CrIrO4 (I41md) / r²SCAN+U / EFG Vzz (Cr) 3.30 ×10²¹ V/m² / Cr-site field-gradient asymmetry parameter 0.25 / magnitude of the Cr quadrupole coupling constant 12.0 MHz / highest zero-field quadrupole resonance frequency of the Cr nuclei 6.05 MHz
YHfRh (Imma) / DFT-r2SCAN / EFG Vzz (Y) 6.70 ×10²¹ V/m² / Y-site field-gradient asymmetry parameter 0.28 / EFG Vzz (Hf) 23.9 ×10²¹ V/m² / Hf-site field-gradient asymmetry parameter 0.82 / magnitude of the Hf quadrupole coupling constant 1951 MHz / highest zero-field quadrupole resonance frequency of the Hf nuclei 388 MHz
AgAlSeS (I212121) / DFT-r2SCAN / EFG Vzz (Se) 9.63 ×10²¹ V/m² / Se-site field-gradient asymmetry parameter 0.79 / EFG Vzz (S) -5.77 ×10²¹ V/m² / S-site field-gradient asymmetry parameter 0.55 / magnitude of the S quadrupole coupling constant 9.69 MHz / highest zero-field quadrupole resonance frequency of the S nuclei 5.08 MHz
Tl3Ca2USe6 (C2/m) / r²SCAN+rVV10 / EFG Vzz (Ca) 0.62 ×10²¹ V/m² / Ca-site field-gradient asymmetry parameter 0.53 / magnitude of the Ca quadrupole coupling constant 0.612 MHz / highest zero-field quadrupole resonance frequency of the Ca nuclei 0.127 MHz